crystal  space group  case  functional  remark  E_vac − E_CBM [eV]  observed
CdS  P63mc  (10-10) surface, ending in half a plane of CdS over CdS, from the bulk band edges  r2SCAN+rVV10  -  4.84  CdS (wurtzite, P63mc): surface electron affinity 4.73 eV
tetragonal perovskite BTO(100)  -  terminated by BaO over TiO2, from the bulk band edges  DFT (r2SCAN)  -  0.65  BaTiO3 (P4mm): surface electron affinity 3.82 eV
In1 O3 Sc1(11-20)  R3m  d_slab = 3.4 Å  DFT-LDA  -  3.76  -
La2O(CN2)2  C2/c  (20-1) surface, ending in La over N, from the bulk band edges  hybrid DFT (HSE06)  -  0.70  -
10H-silicon carbide(11-20)  P3m1  terminated by SiC over SiC, from the bulk band edges  hybrid DFT (HSE06)  -  3.56  SiC (4H, P63mc): surface electron affinity 3.4 eV
KNO2  P21/c  (010) surface, 14.3 Å film  DFT (r2SCAN)  -  2.62  -
TlF3 (thallium trifluoride)  Pnma  (010) surface plane, terminated by F over TlF, from the bulk band edges  hybrid DFT (HSE06)  -  7.96  -
Li3TaO4 (lithium orthotantalate)  C2/m  (010) surface plane, d_slab = 4.6 Å  DFT (r2SCAN)  -  4.68  -
H1 In1 O4 Se1(010)  P-1  terminated by 2 O over Se, from the bulk band edges  hybrid DFT (HSE06)  -  2.71  -
F11 Y1 Zr2(112)  Ibam  terminated by half a layer of F over F, from the bulk band edges  DFT (r2SCAN)  -  4.32  -
Ca1 Mo2 O8 Sr1(110)  I-4m2  terminated by 2 O over SrMo, from the bulk band edges  hybrid DFT (HSE06)  -  3.22  -
Ba1 Cr1 O8 P2(001)  C2/m  terminated by half a layer of Ba over O, from the bulk band edges  DFT (r2SCAN)  -  3.24  -
O6 Sc2 Sr3(001)  I4/mmm  terminated by O over Sr, from the bulk band edges  hybrid DFT (HSE06)  -  1.37  -
Ga6 O14 Sr5(001)  P2_1/c  terminated by half a layer of Sr over Sr, from the bulk band edges  hybrid DFT (HSE06)  -  -1.02  -
Al1 Ga3 N4(001)  Pm  terminated by GaN over GaN and AlN, from the bulk band edges  DFT (r2SCAN)  -  3.27  -
SrGa2O4 (strontium gallate)  P2_1/c  (010) surface plane, terminated by O over 2 O, from the bulk band edges  DFT (r2SCAN)  -  3.78  -
NdP3O9 (neodymium metaphosphate)  C222_1  (010) surface plane, terminated by 2 O over 2 P, from the bulk band edges  hybrid DFT (HSE06)  4f levels left out  3.86  -
MgTe (magnesium telluride)  P4_2/mnm  (001) surface plane, terminated by MgTe over MgTe, from the bulk band edges  r2SCAN+rVV10  -  2.77  -
H1 K1 Sn1(010)  P2_1/m  d_slab = 13.7 Å  HLE16  -  2.80  -
C2 Co1 O6 Sr1(10-2)  P-1  terminated by O over O and SrCoC2O2, from the bulk band edges  r2SCAN+U  -  2.34  -
alpha-manganese molybdate(110)  -  terminated by O over O and Mn2O4, from the bulk band edges  hybrid DFT (HSE06)  -  2.93  -
Li2ZrO3  Cmmm  (100) surface, 10.5 Å film  hybrid DFT (HSE06)  -  1.74  -
Ca1 Ir1 O6 Sr2(10-1)  P2_1/c  terminated by O over O, from the bulk band edges  hybrid DFT (HSE06)  -  4.46  -
SrGeTeO6  P312  (11-20) surface, 5.1 Å film  DFT (PBEsol)  -  4.16  -
BaAu2P4  Fddd  (012) surface, ending in Au over P, from the bulk band edges  hybrid DFT (HSE06)  -  3.89  -
Cu1 Er1 S3 Sr1(011)  Cmcm  terminated by Cu over S, from the bulk band edges  hybrid DFT (HSE06)  4f levels left out  3.82  -
Ba2 Se3 Zn1(001)  Pnma  terminated by Ba over Se, from the bulk band edges  hybrid DFT (HSE06)  -  1.94  -
orthorhombic distrontium silicide(101)  -  terminated by SrSi over Sr, from the bulk band edges  hybrid DFT (HSE06)  -  2.20  -
Ag2 Al1 Ga1 S4(101)  I-4  terminated by Ag over S, Ag, S and Al, from the bulk band edges  DFT (r2SCAN)  -  3.94  -
Ag1 Cl6 Rb2 Rh1(110)  Fm-3m  d_slab = 14.0 Å  DFT (PBEsol)  -  5.58  -
hexagonal yttria(0001)  P-3m1  terminated by O over Y, from the bulk band edges  DFT (r2SCAN)  -  1.76  Y2O3 (Ia-3): surface electron affinity 1.84 eV
Mg2 N3 V1(110)  C2/c  terminated by Mg over N and Mg, from the bulk band edges  DFT (r2SCAN)  -  2.74  -